trilead tetraoxide in Pbam, orthorhombic, Bi_Pb (site 1 of 2), 1 in 12 by TPSS (remark: doubtful: it includes the strain energy of another functional's geometry) -> energy of substitution 0.02 eV
Ni3PtCoFe3 in P4mm, tetragonal, Cu_Ni (next to 4 Fe, 4 Ni and 4 Pt), 1 in 12 by r2SCAN -> energy of substitution 0.07 eV